First-principles data

[r²SCAN] AgCrTaS₄ (Imma, no. 74): site moments (Cr) = 2.95 μB, site moments (Ta) = 0.22 μB
[r2SCAN+U] Eu₂UF₈ (I4/mmm, no. 139): site moments (Eu) = 6.51 μB, site moments (U) = 2.28 μB
[r2SCAN+U] MnFeO₄ (P2/c, no. 13): site moments (Mn) = 2.70 μB, site moments (Fe) = 3.54 μB
[r²SCAN] FeCo₆Pt (C2/m, no. 12): site moments (Fe) = 2.94 μB, site moments (Pt) = 0.41 μB
[r²SCAN] Sr2RuRhSi2 (P-4m2): site moments (Sr) = 0.06 μB
[r2SCAN+rVV10] YPuTe2 (R-3m): site moments (Pu) = 5.38 μB
[r²SCAN] CsRbAgF₄ (Cmcm, no. 63): site moments (Ag) = 0.56 μB
[r²SCAN] La₃NiSn₃ (C2/m, no. 12): site moments (Ni) = 0.03 μB
[r²SCAN] Li₃U₂PuS₆ (C2/m, no. 12): site moments (U) = 2.42 μB, site moments (Pu) = 4.90 μB
[r2SCAN+U] BaCuPdF₆ (C2, no. 5): site moments (Cu) = -0.81 μB, site moments (Pd) = 1.40 μB
[r2SCAN+rVV10] Sr₄MnAs₄ (P4₂/nmc, no. 137): site moments (Mn) = 3.35 μB, site moments (As) = -0.11 μB
[r2SCAN+rVV10] C₁₆H₁₂I₂MnN₈ (C2/c, no. 15): site moments (Mn) = 4.23 μB
[r²SCAN] Ta₂Cr (I4/mmm, no. 139): site moments (Ta) = -0.07 μB, site moments (Cr) = 0.61 μB
[r²SCAN] Fe₁₀AlB₃ (Fm3̄m, no. 225): site moments (Al) = -0.11 μB, site moments (B) = -0.22 μB
[r2SCAN+U+rVV10] NaPb₂MnCl₈ (P2/m, no. 10): site moments (Pb) = -0.04 μB, site moments (Mn) = 4.19 μB
[r²SCAN] VCrFeGe (F4̄3m, no. 216): site moments (V) = -0.84 μB, site moments (Cr) = 1.35 μB, site moments (Fe) = 0.53 μB